Simulation summary

formula, space group, system, method, remark, result
MgHgO2, R-3m, -, r²SCAN, -, absolute value of eQV_zz/h at the oxygen nucleus 8.41 MHz; frequency of the uppermost O NQR line 2.52 MHz
beta-KBiP2Se6, -, -, G0W0 from r2SCAN (with r2SCAN's spin-orbit coupling added), -, calculated direct QP gap (G₀W₀+SOC) 2.35 eV; calculated difference between the direct and fundamental band gaps (G0W0+SOC) 0.08 eV
Zr2WAl3, R-3m, -, r²SCAN, -, resistivity–mean free path product along the worst axis 21.3 ×10⁻¹⁶ Ω m²
AcScWO6, P-31c, -, r2SCAN shifted to the HSE06 gap, -, static refractive index n(0) 2.04; optical dielectric constant 4.17; n(589 nm) 2.09; static electronic birefringence 0.039; birefringence (λ = 589 nm) 0.041; constringence 29
O3-type KCrO2, -, calculated at 300 K, r2SCAN+U, -, median speed of heat-carrying phonons along the highest-κ direction 3.0 km s⁻¹; median lifetime of phonons carrying heat along the best-conducting direction 6.2 ps
pyrochlore Gd2Mo2O7, -, -, r2SCAN+DMFT at 600 K, -, "smaller of the magnetic-ion shares of the valence and conduction band edge states in DMFT, taken as 0 when no gap exists or a wide band sets it 0.00 %"
La4Se7S, P1, -, r2SCAN + SOC, "The undoped crystal's own electrons and holes change the coefficient by 10 μV/K or more up to 10¹⁹ per cm³ at 600 K and up to 10¹⁹ at 900 K, and the second set's often at heavier doping and lower temperature too. Those values hang on the gap, and on giving electrons and holes the same relaxation time. r2SCAN usually makes a gap too narrow", intrinsic Seebeck coefficient along the direction of highest electrical conductivity at 300 K 501 μV K⁻¹; intrinsic Seebeck coefficient along the direction of highest electrical conductivity at 600 K 315 μV K⁻¹; intrinsic Seebeck coefficient along the direction of highest electrical conductivity at 900 K 251 μV K⁻¹; zero-doping Seebeck coefficient at 300 K in the second most conductive principal direction 101 μV K⁻¹; zero-doping Seebeck coefficient at 600 K in the second most conductive principal direction 150 μV K⁻¹; zero-doping Seebeck coefficient at 900 K in the second most conductive principal direction 135 μV K⁻¹
HfAl4C4, P-3m1, -, PBEsol + SOC, -, plasma frequency 2.1 eV; root-mean-square Fermi velocity 0.35 ×10⁶ m/s; spin-summed Fermi-level DOS 0.15 per eV per atom; electron-phonon coupling strength 0.22; transport e-ph coupling strength (λtr) 0.29; energy below which phonons contribute 50% of the transport coupling constant λtr 46 meV